{"formula": "OsGa₂", "sg": "I4/mmm", "xc": "r2SCAN+rVV10", "cell volume (6 atoms) [Å³]": 83.64, "volume per atom [Å³]": 13.94}
{"formula": "Sr₂YTaO₆", "sg": "P2₁/c", "xc": "revPBE+D3", "conventional cell volume (Z = 2) [Å³]": 282.4, "volume per atom [Å³]": 14.12}
{"formula": "Ca6SnO8", "sg": "Fm-3m", "xc": "r2SCAN+D3(BJ)", "unit cell volume (Z = 4) [Å³]": 857.3}
{"formula": "SrLa₂SnO₆", "sg": "R32", "xc": "MACE-MPA-0 (machine-learned potential)", "unit-cell volume (hexagonal axes, Z = 3) [Å³]": 552.1}
{"formula": "MgGePCl3", "sg": "Pm", "xc": "r2SCAN+rVV10", "volume of the unit cell (12 atoms) [Å³]": 294.8}
{"formula": "KNaAl₂Te₄", "sg": "I422", "xc": "vdW-DF-cx", "cell volume V [Å³]": 486.5, "number of formula units Z": 2}
{"formula": "MgHgSeTe", "sg": "R3m", "xc": "DFT (PBEsol)", "cell volume V (hexagonal axes, 24 atoms) [Å³]": 739.2}
{"formula": "SnGeSi", "sg": "Cm", "xc": "DFT (PBEsol)", "remark": "doubtful: it relaxed to a cell whose proportions differ from the given one's by over 8%", "volume of the unit cell [Å³]": 303.7, "number of atoms in the cell": 12, "volume per atom [Å³]": 25.31}
{"formula": "InAlO₃", "sg": "R32", "xc": "DFT-LDA", "unit-cell volume (hexagonal axes) [Å³]": 311.3, "number of formula units Z": 6, "volume per atom [Å³]": 10.38}
{"formula": "AgLi₂AcBi₂", "sg": "P3̄m1", "xc": "DFT (r2SCAN)", "volume of the conventional unit cell (Z = 1) [Å³]": 154.2}
{"formula": "CrPaSb₂O₈", "sg": "Cmmm", "xc": "r2SCAN+U", "cell volume V (Z = 2) [Å³]": 313.7, "volume per atom [Å³]": 13.07}
{"formula": "perovskite KNiF3", "sg": "Pm-3m", "xc": "MACE-MPA-0 (machine-learned potential)", "cell volume (Z = 1) [Å³]": 67.41, "volume per atom [Å³]": 13.48}